DFT results

Sr₇Mn₄O₁₂ [#14]; HSE06; sizes of the largest moments within atomic spheres (Mn) 3.53 μB
Fe3Ni5 [P2/m]; HISS (remark: doubtful: it relaxed to a cell whose proportions differ from the given one's by over 8%); magnetic moment 1.70 μB/atom
La₄Ti₂SnO₁₂ [#148]; r²SCAN; volume 12.7 Å³/atom
Li₂CaThCl₈ [#2]; r2SCAN+rVV10; calculated least direct gap 4.75 eV; calculated band gap with spin-orbit coupling 4.61 eV
Sr₃IO₇ [#8]; HSE06; calculated band gap 2.90 eV
TiCu₂ [#63], uniaxial strain ε = +1.5% along [001]; r²SCAN; volume 13.2 Å³/atom
Hf2ZrNiPd3As4 [Pm]; HSE06 with spin–orbit coupling; undoped conductivity over relaxation time (third, 300 K) 8.0 ×10¹⁸ per Ω m s; undoped conductivity over relaxation time (third, 600 K) 8.4 ×10¹⁸ per Ω m s; undoped conductivity over relaxation time (third, 900 K) 9.2 ×10¹⁸ per Ω m s
AgBGeO₄ [#82]; HSE06; calculated smallest direct gap 4.152 eV
Sr₆Ru₃O₁₄ [#143]; r²SCAN; log moment slope with log volume 0.11; hydrostatic bulk modulus 52.0 GPa
LiGa₃I₄ [#139]; HSE06; calculated least direct gap 1.65 eV; calculated band gap with spin-orbit coupling 1.61 eV; calculated least direct gap with spin-orbit coupling 1.61 eV
Cu(C₂SO₄F₃)₂·4H₂O [#2]; r2SCAN+rVV10; magnetic moment 0.03 μB/atom
La2NiPd3Sb4 [P-4m2]; r²SCAN; permittivity at 633 nm (ε1) 1.2; permittivity at 633 nm (ε2) 16
AuGe2 [C2/c]; r²SCAN; elastic constant (C44) 25.4 GPa; elastic constant (C55) 35.8 GPa; elastic constant (C66) 7.7 GPa; elastic constant (C15) -12.9 GPa; elastic constant (C25) -27.8 GPa; elastic constant (C35) -35.4 GPa
Pt₂B [#194]; rev-vdW-DF2; lowest optical phonon at the zone centre (negative if imaginary) 25.45 cm⁻¹
CdGaBO4 [I-4]; r²SCAN; hole mass (in the ab plane) 2.8 m_e; hole mass (along c) 2.6 m_e
HfCuGa₂ [#123]; r²SCAN; unscreened plasma energy of free electrons 5.44 eV; least unscreened plasma energy over polarisations 5.21 eV; lowest plasmon 14.78 eV; sunlight absorbed by an opaque piece 44 %; daylight through a 10 nm film 20 %; width of hyperbolic range 0.00 eV
Tl₃In₄GaI₈ [#166]; r2SCAN+rVV10; energy above hull 65 meV/atom; cohesive energy 2.54 eV/atom; density 5.52 g/cm³; formation energy with spin-orbit coupling -0.482 eV/atom
InAl₃P₂As₂ [#160], external pressure of 6 GPa; r2SCAN+D3(BJ); mean electronic relative permittivity 8.091; long-wavelength refractive index (mean over directions) 2.844; birefringence (extraordinary less ordinary index) 0.029
TiGeTe₆ [#12]; r2SCAN+rVV10; nearest neighbours (Ti–Ge) 2.65 Å; nearest neighbours (Ge–Te) 2.72 Å; nearest neighbours (Te–Te) 2.82 Å; nearest neighbours (Ti–Te) 2.83 Å
CdBe₂S₂Se [#44]; r2SCAN+D4; lowest optical phonon at the zone centre (negative if imaginary) 85.43 cm⁻¹; mean electronic relative permittivity 5.590; long-wavelength refractive index (mean over directions) 2.364
CaLaRu₂Sn₂ [#99], (001)-plane biaxial strain: +4.5%; MACE-MPA-0 (machine-learned potential); lowest optical phonon at the zone centre (negative if imaginary) 62.53 cm⁻¹
Cs₄Cu₆S₅ [#157]; r2SCAN+rVV10; calculated band gap 1.97 eV
Bi₂OSe₂ [#36]; r2SCAN+rVV10; hole mass (along c) 0.65 m_e; hole mass (along a) 0.65 m_e; hole mass (along b) 0.70 m_e
BaRh2P2 [I4/mmm]; PBEsol (remark: without LO-TO splitting); highest zone-center phonon 384 cm-1
Bi₄Cu₄S₉ [#62], substitutional fluorine impurity at the sulfur site, 4c site at fractional coordinates (0.03, 0.25, 0.88), growth optimized for forming this defect; r2SCAN with HSE06 band edges; formation energy with Fermi level in mid gap 0.61 eV
Ba3Sr3P3ICl2 [Cm], -3.6% biaxial strain in the (001) plane; r²SCAN; lowest optical phonon at the zone centre (negative if imaginary) 60.41 cm⁻¹
Hf₂ZrCN₂ [#139]; PBEsol; lowest optical phonon at the zone centre (negative if imaginary) 128.3 cm⁻¹; resistivity from phonons at 300 K (in the basal plane) 10.26 μΩ cm; resistivity from phonons at 300 K (along c) 19.23 μΩ cm; electron-phonon coupling constant λ 0.440; electrons' mean free path at 300 K 9.414 nm
HfSiO₄ (hafnium silicate) [#141], substitutional nitrogen impurity at the oxygen site adjacent to a hydrogen interstitial defect; HSE06 (remark: N_O–H_i(+6) may not be converged; the host may rearrange around N_O–H_i(+6)); transition level above valence band (+6/+2) 0.61 eV; transition level below conduction band (+6/+2) 6.63 eV
Ag₃SiF₇ [#8]; r²SCAN (remark: has imaginary modes); most imaginary phonon frequency -17 cm-1; highest phonon frequency 787 cm-1; highest longitudinal phonon frequency at gamma 787 cm-1
MnCoPtNi [#47]; r²SCAN; lowest optical phonon at the zone centre (negative if imaginary) 150.2 cm⁻¹
AuInTe₂ [#121]; r2SCAN and r2SCAN+rVV10 (remark: signs depend on the cell's orientation); Pockels coefficient (r41) 4.26 pm/V; Pockels coefficient (r63) 3.12 pm/V
HgSnAs₂ [#122]; r2SCAN+rVV10; density 6.93 g/cm³; energy above competing phases 16 meV/atom; cohesive energy 2.60 eV/atom; states at Fermi level 0.01 per eV per atom